Calculated properties

crystal, symmetry, theory, electric field gradient Vzz at Fe [×10²¹ V/m²], EFG asymmetry parameter η at the Fe site
Cu₃Fe, #187, r²SCAN, 5.38, 0.00